DFT results

compound; space group; method; result
Ba₂CuZn₂Sb₃; P6₃/mmc; HSE; "conventional cell volume 470.1 Å³; number of formula units Z 2; volume per atom 29.38 Å³"
MgGeN₂; P3m1; revPBE; "unit cell volume 50.26 Å³; number of atoms in the cell 4"
Sr₂HfZrO₆; Pmm2; GGA-PBEsol; "cell volume V 139.8 Å³; number of formula units Z 1"
cubic CaTiO₃; Pm3̄m; GGA-PBE; "unit cell volume 58.91 Å³; number of formula units Z 1"
B2 MgAu; -; EAM (force field); "unit-cell volume 38.17 Å³; number of formula units Z 1"
Ag₂MgGeTe₄; I4̄2m; r2SCAN+rVV10; "cell volume 503.2 Å³; number of formula units Z 2; volume per atom 31.45 Å³"
Pd₃Ge; I4/mcm; r²SCAN; "unit cell volume 238.2 Å³; number of atoms in the cell 16"
Zr₅Sn₃; P6₃/mcm; optB88-vdW; "volume of the unit cell 364.3 Å³; number of atoms in the cell 16"
Sn₃Pb₃Si₂; Pmm2; GGA-PBEsol; "volume of the conventional unit cell 263.1 Å³; number of atoms in the cell 8"
TiP-type HfP; P6₃/mmc; r²SCAN; "unit cell volume (8 atoms) 143.7 Å³; volume per atom 17.96 Å³"
PdAgAu; Imm2; r²SCAN; unit cell volume (Z = 2) 98.82 Å³
Cr2Sn; Fmmm; r²SCAN; unit cell volume (12 atoms) 216.1 Å³
TaMoC₂; P6̄m2; r²SCAN; "unit cell volume 43.56 Å³; number of atoms in the cell 4; volume per atom 10.89 Å³"
RbMgBi; P4/nmm; SevenNet-0 (machine-learned potential); "unit cell volume 225.9 Å³; number of formula units Z 2; volume per atom 37.64 Å³"
Sr₂CdHg; Fm3̄m; SCAN; "volume of the conventional unit cell 502.2 Å³; number of formula units Z 4"
BaSr₂NiS₃O; C2/c; GGA-PBEsol; "cell volume V 743.6 Å³; number of atoms in the cell 32"
Cs₂Tl₃IBr₄; Cm; HSE; unit cell volume (Z = 2) 899.2 Å³
Ti4ZnSnC2; P-6m2; GGA-PBEsol; "volume of the conventional unit cell 111.8 Å³; number of formula units Z 1"
CoMo4O6(OH)2; C2; r2SCAN+U; conventional cell volume (30 atoms) 341.7 Å³
Sc₂MnCuPb₄; Amm2; SevenNet-l3i5 (machine-learned potential); "volume of the unit cell (Z = 2) 360.1 Å³; volume per atom 22.51 Å³"
MnBrCl; P2₁2₁2; r2SCAN+U+rVV10; "cell volume 293.0 Å³; number of formula units Z 4"
In₃GaP₂Sb₂; Amm2; PET-MAD-S 1.6+D3(BJ) (machine-learned potential); "cell volume 450.8 Å³; number of formula units Z 2; volume per atom 28.18 Å³"
Ti6Ni7; R-3m; r2SCAN+rVV10; unit cell volume (hexagonal axes, Z = 3) 501.4 Å³
GaCrV₂O₆; R3; HSE; cell volume (hexagonal axes, Z = 3) 296.1 Å³